Simulation summary

Task: estimate the HSE06 result for Ba2 Fe1 O6 Sr1 (#87).
Answer: DOS near E$_{F}$ (about ±0.2 eV) 0.188 states/eV per atom, spin polarization around the Fermi energy -99.53 % and largest on-site spin moment 2.645 μ_B

Task: estimate the TM result for Mn1 Ni6 Rh2 (#12).
Answer: DOS near E$_{F}$ (about ±0.2 eV) 1.306 states/eV per atom, spin polarization around the Fermi energy -11.80 % and largest on-site spin moment 2.925 μ_B

Task: estimate the r2SCAN result for Al6 Cu1 Zn2 (#189).
Answer: DOS near E$_{F}$ (about ±0.2 eV) 0.256 states/eV per atom

Task: estimate the HSE06 result for Ga2 Zr1 (#191) ([0001]–[11$\bar{2}$0] shear strain: +1.5%).
Answer: DOS near E$_{F}$ (about ±0.2 eV) 0.163 states/eV per atom, strain energy 1.051 meV per atom and shear stress component 1.262 GPa

Q: What does LDA (VWN) give for Ta3 Ti5 (#123)?
A: The DOS near E$_{F}$ (about ±0.2 eV) is 2.049 states/eV per atom.

Task: estimate the LAK result for Ba2 Zn1 (#38) (fixed Ba$_{2}$Au cell).
Answer: DOS near E$_{F}$ (about ±0.2 eV) 0.991 states/eV per atom and average Fermi velocity 2.658 10⁵ m/s

Q: What does WC give for V5Pd (Cmmm) (-1.5% uniaxial strain along [001])?
A: The DOS near E$_{F}$ (about ±0.2 eV) is 0.898 states/eV per atom.

Q: What does r2SCAN give for Ag1 Pt2 Ru3 (#8) (+0.5% biaxial strain parallel to (001))?
A: The DOS near E$_{F}$ (about ±0.2 eV) is 1.106 states/eV per atom, the strain energy is 1.095 meV per atom and the average in-plane normal stress (+ tensile, − compressive) is 2.353 GPa.